Simulation summary

Crystal & Method & Volume of the unit cell (8 atoms) [Å³] \\
\hline
B1 CdS & CHGNet 0.3.0 (machine-learned potential) & 166.7 \\